DFT results

| formula | symmetry | case | theory | remark | result |
|---|---|---|---|---|---|
| LiSr2AgO4 | P4/mmm | +3% uniaxial strain along [001], other dimensions held | PBEsol | - | lowest optical-branch frequency at the BZ center (negative for an imaginary mode) 84.95 cm^-1 |
| Cu2S2Se2SiZn | C2 | N_Se | r²SCAN with HSE06 band edges | further charges may be stable | zero-phonon transition energy for electron capture by the q = 0 defect 1.59 eV; Franck-Condon shift d_FC for capture of an electron by a center of charge 0 0.15 eV; mean phonon energy E_ph for capture of an electron by the 0 charge state 51 meV; classical barrier for nonradiative electron capture in the 0 charge state 3.53 eV; emission maximum assuming radiative electron capture by a center of charge 0 1.44 eV; 300 K emission peak width (FWHM) for capture of a CBM electron by the 0 charge state 0.24 eV |
| defect chalcopyrite cadmium gallium telluride | I-4 | conduction electrons | HSE06 with spin–orbit coupling | - | (S²σ/τ)_max at T = 300 K subject to abs(S) ≥ 100 μV/K 9.1 ×10¹⁰ W/(m K² s); (S²σ/τ)_max at T = 600 K subject to abs(S) ≥ 100 μV/K 38 ×10¹⁰ W/(m K² s) |
| YCuO2 (11-20) [P63/mmc] on a GaN (0001)A [P63mc] substrate | - | - | r²SCAN+rVV10 | - | ideal work of separation 2.38 J m-2; shortest interatomic distance across the interface 1.88 Å; interface dipole 0.356 eV |
| Ag5CaLa4 | P4/mmm | - | r2SCAN | - | d_NN(Ca–Ag) 3.25 Å; d_NN(La–Ag) 3.28 Å |
| Cl6Cs4Pb | R-3c | - | r²SCAN+rVV10 | - | effective hole mass parallel to the ab plane 8.1 mₑ; hole effective mass along c 16 mₑ |
| Co4NbRu | F-43m | - | r2SCAN | - | Co–Co nearest-neighbor distance 2.36 Å; d_NN(Co–Ru) 2.76 Å; d_NN(Nb–Co) 2.76 Å |
| As2CaSr2 | P-3m1 | - | PBEsol | doubtful | static dielectric constant ε_0 18.9 |
| AgCa2Y | P4mm | - | r2SCAN | - | interband ε_2 at 0.5 eV 58; interband ε_2 at 0.75 eV 58; interband ε_2 at 1 eV 32; interband ε_2 at 1.25 eV 20; interband ε_2 at 1.5 eV 18; interband ε_2 at 2 eV 7.0 |
| C9H11Cu2N15 | P-1 | - | r²SCAN+rVV10 | - | single-crystal elastic constant C44 10.0 GPa; single-crystal elastic constant C55 8.3 GPa; single-crystal elastic constant C66 7.4 GPa; single-crystal elastic constant C14 1.2 GPa; single-crystal elastic constant C15 -13.2 GPa; single-crystal elastic constant C16 -3.2 GPa |
| P42/mnm MoO2(001) on Fm-3m Cu(100) | - | - | r²SCAN+rVV10 | - | ideal work of separation 1.79 J m-2; shortest interatomic distance across the interface 1.97 Å; contact potential difference Φ(MoO2) − Φ(Cu) -0.05 eV |
| Mg30NiO32V | P4/mmm | - | r²SCAN+U | - | root-mean-square displacement of Mg along one axis at 0 K 0.047 Å; root-mean-square displacement of Ni along one axis at 0 K 0.037 Å; root-mean-square displacement of V along one axis at 0 K 0.036 Å; root-mean-square displacement of O along one axis at 0 K 0.051 Å |